Calculated properties

compound; symmetry; method; unit cell volume [Å³]; number of formula units Z; volume per atom [Å³]
VAu; P4/nmm; PET-OMat-S (machine-learned potential); 62.97; 2; 15.74